{"formula": "Cu1 La2 Pt4 Si3", "sg": "P-4m2, no. 115", "xc": "DFT (r2SCAN)", "unit-cell volume (10 atoms) [Å³]": 183.0}
{"formula": "KBaCd2Tl2", "sg": "P63/mmc", "xc": "DFT (r2SCAN)", "unit-cell volume (Z = 2) [Å³]": 409.8, "volume per atom [Å³]": 34.15}